compound & symmetry & theory & result \\
\hline
cubic Ir3RuSr8 & Pm-3m & DFT (r2SCAN) & volume of the unit cell (12 atoms) 376.5 Å³ \\
tetragonal Al2Ru5Ta2Ti & P4/mmm & DFT (r2SCAN) & volume of the unit cell 145.6 Å³; number of atoms in the cell 10; volume per atom 14.56 Å³ \\
chalcopyrite AgGaSe2 & I-42d & DFT (LDA) & volume of the unit cell 377.7 Å³; number of atoms in the cell 16 \\
beta-tin Si & I41/amd & DFT (LDA) & volume of the unit cell 59.54 Å³; number of atoms in the cell 4; volume per atom 14.89 Å³ \\
orthorhombic Al4RhRu3 & Cmmm & DFT (r2SCAN) & volume of the unit cell (Z = 2) 211.7 Å³ \\
monoclinic Zn6SeTe5 & C2 & DFT-PBEsol & volume of the unit cell (24 atoms) 647.0 Å³ \\
tetragonal PdRhMg6 & I4/mmm & DFT (r2SCAN) & volume of the unit cell 298.4 Å³; number of atoms in the cell 16; volume per atom 18.65 Å³ \\
hexagonal Pt8LaSrB2 & P6/mmm & DFT (r2SCAN) & volume of the unit cell (Z = 1) 199.8 Å³ \\